First-principles data

compound	space group	system	method	remark	result
RhZnAl2	I-4m2	-	r2SCAN meta-GGA	-	Rh 4d electron count per atom (filled states) 8.6; EF-referenced center of mass of the occupied Rh 4d partial DOS -3.31 eV; Zn 3d electron count per atom (filled states) 9.9; EF-referenced center of mass of the occupied Zn 3d partial DOS -8.32 eV; Al 3p electron count per atom (filled states) 2.5; EF-referenced center of mass of the occupied Al 3p partial DOS -4.73 eV
SrTiIrIn	F-43m	-	DFT (PBEsol)	doubtful: the cell is unstable against strain in DFT	second-order elastic constant C11 146.2 GPa; second-order elastic constant C12 90.73 GPa; second-order elastic constant C44 -10.60 GPa
thallium bismuth sulfide	R3̄m, no. 166	Sn on the Bi site (Sn_Bi)	r2SCAN+rVV10 with HSE06 band edges	-	(+/-) CTL above the VBM 0.55 eV; (+/-) CTL below the CBM 0.28 eV
CaCuZn₂Se₄	I4̄2m, no. 121	-	PET-OMat-S (machine-learned potential)	without LO-TO splitting	highest phonon wavenumber at q = 0 (without LO–TO splitting) 211 cm^-1
Cu₂MnSbS₄	Fmm2, no. 42	spin spiral, turn angle 120°	DFT (PBEsol)	-	mean density of states in a window of roughly ±0.4 eV centred on EF 0.426 states/eV per atom; maximum site-projected spin moment 3.589 μ_B
(100) Sc₃IrO surface	Cmcm, no. 63	Sc₃IrO termination above Sc₃IrO	r2SCAN meta-GGA	-	directionally averaged tensile surface stress 1.9 N/m
β-silicon nitride	-	Ge-Si pair (Ge_Si–Si_N)	HSE06 hybrid DFT	Ge_Si–Si_N(0) can rearrange into a lower defect; Ge_Si–Si_N can rearrange into a lower defect	binding energy (neutral defects, energy cost of separating the pair) 1.79 eV
LaLuScCd₃	I4/mmm, no. 139	-	r2SCAN meta-GGA	-	ρ_calc 7.632 g cm⁻³; average nearest-neighbour interatomic distance 3.141 Å; length of lattice vector a 5.147 Å; unit cell dimension c 22.87 Å; mean radius of the first coordination shell around the cadmium site 3.363 Å
Ca6SO2I6	P-31m	-	HSE06+D3(BJ)	-	K0 31 GPa
Zr₃Co₈Ga	R3m, no. 160	-	r2SCAN meta-GGA	metallic, and in good metals electrons carry most of the heat	B/G 3.60; compressional wave velocity 5.15 km s⁻¹; vt 2.32 km s⁻¹; mean sound velocity vm 2.62 km s⁻¹; T_Debye 327 K; glass limit of κ_lat 0.96 W/m·K
ZrRhIn	P6̄2m, no. 189	-	r2SCAN meta-GGA	-	CIELAB lightness 78; CIE a* -1; CIE b* 0.00; chroma C* 1
KCaAsO4	R-3	-	r2SCAN+rVV10	-	E_f -2.29 eV/atom
Fm-3m Cu(110) on P-3m1 Ge2As2Te5(0001)	-	-	r2SCAN+rVV10	this method failed a lab check: work of separation	work of separation 1.42 J/m^2
YMn₂PaO₈	C2, no. 5	-	r2SCAN+U	-	volume per atom 11.3 Å3/atom
Li₄RhF₇	F4̄3m, no. 216	-	r2SCAN meta-GGA	-	ΔE_hull 36 meV atom⁻¹; atomization energy per atom 4.19 eV/atom; ρ_calc 3.04 g cm⁻³
Ba6IrF	R-3	-	r2SCAN meta-GGA	-	net magnetization 0.01 Bohr magnetons per atom
ZnMnCr₄Te₈	F4̄3m, no. 216	-	r2SCAN+rVV10	-	magnetic ordering (Curie) temperature 234 K; mean-field ordering temperature 377 K; ΘCW 353 K; total magnon bandwidth W_mag 97 meV; magnon stiffness constant D 82 meV Å²; exchange constant A 1.5 pJ/m
SrZnSn	P6₃/mmc, no. 194	-	PBEsol + spin-orbit coupling	-	rms Fermi velocity 0.38 ×10⁶ m/s; N_↑(EF) + N_↓(EF) 0.20 per eV per atom; electron-phonon coupling strength 0.21; electron-phonon coupling parameter for transport 0.23; energy below which phonons contribute 50% of the transport coupling constant λtr 9.0 meV; phonon energy ħω below which 50% of the resistivity ρ(77 K) arises 8.8 meV
BaB₂Se₄	Cc, no. 9	K on the Ba site (K_Ba)	r2SCAN+rVV10 with HSE06 band edges	further charges may be stable	(0/-) CTL above the VBM 0.56 eV; (0/-) CTL below the CBM 2.36 eV
K5ThF9	Cmc21	-	r2SCAN meta-GGA	-	maximum phonon frequency 467 cm^-1; highest zone-center longitudinal optical phonon frequency 465 cm^-1; arithmetic mean of the phonon frequencies 189 cm^-1; Debye characteristic temperature from the first moment of the phonon spectrum 363 K; maximum phonon gap 39 cm^-1; zero-point energy 35.2 meV atom⁻¹
Tb₂MgGe₂	P4/mbm, no. 127	-	r2SCAN meta-GGA	-	E_f -0.89 eV/atom
ordered CsCd₀.₅Zn₁.₅F₆	R3̄m, no. 166	-	r2SCAN meta-GGA	-	Cs 5p electron count per atom (filled states) 6.0; EF-referenced center of mass of the occupied Cs 5p partial DOS -5.10 eV; Cd 4d electron count per atom (filled states) 9.9; EF-referenced center of mass of the occupied Cd 4d partial DOS -5.24 eV; Zn 3d electron count per atom (filled states) 9.7; EF-referenced center of mass of the occupied Zn 3d partial DOS -4.13 eV
Cs₃RuF₆	C2/m, no. 12	-	r2SCAN meta-GGA	-	mean Bader basin volume V_Bader of Cs 35.4 Å³; mean Bader basin volume V_Bader of Ru 12.2 Å³; mean Bader basin volume V_Bader of F 16.1 Å³
SrLa₂Ga₃	P4/mmm, no. 123	-	DFT (PBEsol)	-	length of lattice vector a 3.756 Å; unit cell dimension c 11.23 Å; ρ_calc 6.021 g cm⁻³; average nearest-neighbour interatomic distance 3.215 Å
Ir2CoGa	P4/mmm	-	r2SCAN meta-GGA	-	mean imaginary part of the interband dielectric function from 800 to 2500 nm 25
TiMo₂Si₂C₅	P3m1, no. 156	-	DFT (PBEsol)	-	lowest ω_opt(Γ) (< 0 if imaginary) 59.53 cm^-1
GaAl₅P₄As₂	Cm, no. 8	neutral As monovacancy (V_As) (next to 2 Al and 2 Ga), 36 atoms per supercell	r2SCAN meta-GGA	doubtful	net spin magnetisation per cell 0.499 μ_B; maximum site-projected spin moment 0.048 μ_B
KLi₂Ag₃O₆	C2/m, no. 12	-	DFT (PBEsol)	-	conduction-band effective mass 0.78 m_0
Sr₃MgP	Pm3̄m, no. 221	-	r2SCAN+rVV10	-	theoretical energy gap 0.47 eV
CoGe₂F₆	P1̄, no. 2	fixed CrGe₂F₆ cell	GW (G₀W₀@HSE06)	-	theoretical energy gap 6.73 eV
AgSe₉ glass	-	-	r2SCAN with HSE06's shift	a learned potential made the glass	n (λ = 1550 nm) 3.286
NH₄Fe(SO₄)₂·2H₂O	P1, no. 1	-	r2SCAN+U+rVV10	-	saturation magnetization 0.28 T